monoclinic MnSe$_{2}$O$_{5}$ (space group No. 15) by r2SCAN+U → Neel temperature 7.1 K, mean field temperature 11 K, Curie Weiss temperature -9.0 K, magnon bandwidth 1.3 meV, fastest magnon speed 0.87 km/s, slowest magnon speed 0.12 km/s
tetragonal NiSc$_{2}$RuTe$_{2}$ (space group No. 122) by r2SCAN+rVV10 → volume 19 Å³/atom
triclinic InGa$_{6}$P$_{7}$ (space group No. 1), $\mathrm{Si_{P}}$ (site 4 of 4), 1 of 21 replaced by r2SCAN (remark: doubtful) → substitution energy 2.0 eV
monoclinic RbCeGeS$_{4}$ (space group No. 11) by HSE06 → calculated least direct gap 3.38 eV